DFT results

r2SCAN meta-GGA run on Sc₁₆Ge₁₅MoO₅₆ in No. 166 finished: unit-cell volume (hexagonal axes, Z = 3) = 2682 Å³
r2SCAN meta-GGA run on Sc₂IrAl in No. 216 finished: unit-cell volume (Z = 4) = 269.9 Å³
DFT (PBEsol) run on SrGa₂TiO₆ in No. 123 finished: unit-cell volume (10 atoms) = 107.5 Å³, volume per atom = 10.75 Å³
DFT (PBE) run on Nb2CoGaS2 in Pm finished: unit-cell volume (Z = 1) = 92.82 Å³
r²SCAN+U run on Na₅Fe₂(CO₃)₂(PO₄)₂ in No. 6 finished: unit-cell volume = 301.0 Å³, number of formula units Z = 1
DFT (PBEsol) run on Hf₂CuB₂ in No. 65 finished: unit-cell volume (10 atoms) = 124.2 Å³
r2SCAN meta-GGA run on BaPAs in No. 11 finished: unit-cell volume = 166.8 Å³, number of atoms in the cell = 6
r2SCAN meta-GGA run on Ca2La3Ge5 in Cmcm finished: unit-cell volume = 2087 Å³, number of formula units Z = 8
r2SCAN meta-GGA run on HfTi2N4 in P2/c finished: unit-cell volume = 161.6 Å³, number of formula units Z = 2, volume per atom = 11.54 Å³
PET-OMat-S (machine-learned potential) run on Tl2InWO3F3 in R3 finished: unit-cell volume (hexagonal axes, 30 atoms) = 603.4 Å³
DFT-LDA run on CoPd₅ in No. 65 finished: unit-cell volume (12 atoms) = 163.5 Å³
r²SCAN+D4 run on Nb₂Mo₂O₁₁ in No. 12 finished: unit-cell volume (30 atoms) = 395.1 Å³
r²SCAN+rVV10 run on LaNiAs in No. 194 finished: unit-cell volume (6 atoms) = 121.8 Å³
r2SCAN meta-GGA run on V2Au in C2/m finished: unit-cell volume = 178.1 Å³, number of formula units Z = 4
SevenNet-l3i5+D3(BJ) (machine-learned potential) run on BaMgOTe in No. 160 finished: unit-cell volume (hexagonal axes, Z = 3) = 285.1 Å³, volume per atom = 23.76 Å³
DFT (PBEsol) run on LaO₂ in No. 71 finished: unit-cell volume (12 atoms) = 192.8 Å³